First-principles data

r2SCAN+U run on SrVF6 in P-1 finished: B/G = 2.21, longitudinal wave velocity = 4.36 km/s, shear wave velocity = 2.32 km/s, mean sound velocity vm = 2.59 km/s, Debye temperature TD = 332 K, minimum lattice thermal conductivity = 0.93 W m⁻¹ K⁻¹
r²SCAN run on ErRu2Si2 in I4/mmm (remark: metallic, and in good metals electrons carry most of the heat) finished: B/G = 1.94, longitudinal wave velocity = 5.70 km/s, shear wave velocity = 3.15 km/s, mean sound velocity vm = 3.51 km/s, Debye temperature TD = 412 K, minimum lattice thermal conductivity = 1.0 W m⁻¹ K⁻¹
r²SCAN run on AgTi2S4 in Fd-3m (remark: metallic, and in good metals electrons carry most of the heat) finished: B/G = 3.45, longitudinal wave velocity = 5.48 km/s, shear wave velocity = 2.50 km/s, mean sound velocity vm = 2.82 km/s, Debye temperature TD = 312 K, minimum lattice thermal conductivity = 0.80 W m⁻¹ K⁻¹
r²SCAN run on NbAu2Zn in P4/mmm (remark: metallic, and in good metals electrons carry most of the heat) finished: B/G = 3.29, longitudinal wave velocity = 4.03 km/s, shear wave velocity = 1.87 km/s, mean sound velocity vm = 2.11 km/s, Debye temperature TD = 247 K, minimum lattice thermal conductivity = 0.67 W m⁻¹ K⁻¹
r²SCAN run on Heusler Co2FeSn in Fm-3m (remark: metallic, and in good metals electrons carry most of the heat) finished: B/G = 2.14, longitudinal wave velocity = 5.67 km/s, shear wave velocity = 3.04 km/s, mean sound velocity vm = 3.40 km/s, Debye temperature TD = 428 K, minimum lattice thermal conductivity = 1.2 W m⁻¹ K⁻¹
r²SCAN run on BaCaZr2O6 in Cmmm finished: B/G = 1.69, longitudinal wave velocity = 7.25 km/s, shear wave velocity = 4.17 km/s, mean sound velocity vm = 4.63 km/s, Debye temperature TD = 570 K, minimum lattice thermal conductivity = 1.5 W m⁻¹ K⁻¹
r²SCAN run on NaEuP2O7 in P21/c finished: B/G = 1.91, longitudinal wave velocity = 5.65 km/s, shear wave velocity = 3.13 km/s, mean sound velocity vm = 3.49 km/s, Debye temperature TD = 447 K, minimum lattice thermal conductivity = 1.2 W m⁻¹ K⁻¹
r²SCAN run on YCrO4F in C2/m finished: B/G = 2.76, longitudinal wave velocity = 5.67 km/s, shear wave velocity = 2.80 km/s, mean sound velocity vm = 3.15 km/s, Debye temperature TD = 380 K, minimum lattice thermal conductivity = 1.0 W m⁻¹ K⁻¹
r²SCAN run on Ca2GaAl3 in R-3m (remark: metallic, and in good metals electrons carry most of the heat) finished: B/G = 1.33, longitudinal wave velocity = 6.27 km/s, shear wave velocity = 3.84 km/s, mean sound velocity vm = 4.24 km/s, Debye temperature TD = 459 K, minimum lattice thermal conductivity = 1.0 W m⁻¹ K⁻¹
r²SCAN run on CdO in P63mc finished: B/G = 6.60, longitudinal wave velocity = 4.45 km/s, shear wave velocity = 1.58 km/s, mean sound velocity vm = 1.79 km/s, Debye temperature TD = 211 K, minimum lattice thermal conductivity = 0.66 W m⁻¹ K⁻¹; vs observed: CdO (NaCl type, Fm-3m): Debye temperature 255 K (298 K, diffraction, X-ray Debye-Waller factors)
r²SCAN run on Pd2Au3In2 in C2/m (remark: metallic, and in good metals electrons carry most of the heat) finished: B/G = 4.51, longitudinal wave velocity = 3.53 km/s, shear wave velocity = 1.46 km/s, mean sound velocity vm = 1.65 km/s, Debye temperature TD = 189 K, minimum lattice thermal conductivity = 0.53 W m⁻¹ K⁻¹
r²SCAN run on SrNiSi2 in Cmcm (remark: metallic, and in good metals electrons carry most of the heat) finished: B/G = 1.60, longitudinal wave velocity = 5.98 km/s, shear wave velocity = 3.49 km/s, mean sound velocity vm = 3.87 km/s, Debye temperature TD = 438 K, minimum lattice thermal conductivity = 1.0 W m⁻¹ K⁻¹